Calculated properties

Rb₂NaAmI₆ in R3̄m, rhombohedral was studied in r2SCAN+rVV10, where its effective mass of electrons in the (001) plane equals 3.5 m_e and its me* along c equals 1.6 m_e.
The neutral I vacancy in Rb₃Au₃I₈ in C2/c, monoclinic (μ_I at the I-rich limit) was studied in r2SCAN+rVV10, where its defect formation energy equals 0.91 eV.
Within DFT-r2SCAN, MnPt₆In in P4/mmm, tetragonal is found to have a resistivity × MFP, worst axis of 9.44 ×10⁻¹⁶ Ω m² and a current spin polarization of 19 %.
amorphous zinc aluminum oxide (Al/(Zn+Al) = 0.28) was studied in r2SCAN+rVV10 (remark: a learned potential made the glass), where its electronic dielectric constant equals 3.58 and its static dielectric constant ε0 equals 12.2.
Within r2SCAN+U, GdMnGe₂O₇ in Cmme, orthorhombic (300 K) is found to have a cubic anharmonic force as a percentage of the harmonic force at classical thermal displacements of 14, a percent of heat-carrying phonon scattering due to four-phonon processes of 5 and a percentage contribution of tunneling to thermal conductivity of 5.
Within DFT-r2SCAN, half-Heusler ThPtSn is found to have an energy above the convex hull of 0.0 meV atom⁻¹, a cohesive energy of 6.14 eV atom⁻¹, a ρ of 11.55 g/cm3 and a formation enthalpy with spin-orbit coupling of -1.181 eV atom⁻¹.
Within r2SCAN+rVV10, Na₂MgZnSb₂ in Ibam, orthorhombic is found to have a splitting of the top two valence bands of 0.00 eV.
Within PBEsol+DMFT, Co₃PtPd₂ in C2/m, monoclinic is found to have a largest local d moment surviving at long times in the paramagnet of 1.753 Bohr magnetons and a max. instantaneous d moment of 1.946 Bohr magnetons.
strontium acetylide-II was studied in DFT-HSE06, where its calculated Eg (direct) equals 3.82 eV and its calculated energy gap including spin-orbit interaction equals 3.48 eV.
Within r2SCAN+rVV10, CaY₂Se₄ in Pnma, orthorhombic is found to have a Ca-site Vzz of -0.70 ×10²¹ V/m², a ηQ(Ca) of 0.89, an absolute value of eQV_zz/h at the calcium nucleus of 0.690 MHz and a highest ν_NQR(Ca) of 0.135 MHz.
Within DFT-r2SCAN, a dilute Te solute in L12 FeNi3 in Pm-3m (remark: it replaces Fe; with a chemical potential of -0.51 eV for the replaced atom) is found to have a solution energy referenced to the solute's elemental chemical potential of 0.86 eV.
V4SiGe3 in R3 was studied in DFT-HSE06, where its calculated electronic band gap equals 0.00 eV.
Pb₂P₃O₁₀ in Cm, monoclinic was studied in DFT-r2SCAN, where its Pb-site Vzz equals -8.42 ×10²¹ V/m² and its ηQ(Pb) equals 0.71.
Within DFT-r2SCAN, TaRu7 in P-6m2 is found to have an electron–phonon coupling constant λ of 0.74, a share of the total EPC constant due to the three lowest-frequency phonon branches of 13 %, a Tc of 6.9 K, a superconducting critical temperature Tc (anisotropic calculation) of 7.1 K, a Tc (McMillan) of 7.2 K and an Allen-Dynes superconducting critical temperature of 7.4 K.
MgSiAs2 in Pna21 was studied in a fit to the RPA's screening (on r2SCAN's bands), where its screening wave vector equals 1.16 Å⁻¹.
Within r2SCAN+rVV10, Tl₂RaS₂ in R3̄m, rhombohedral is found to have an electron band mass of 0.48 m_e.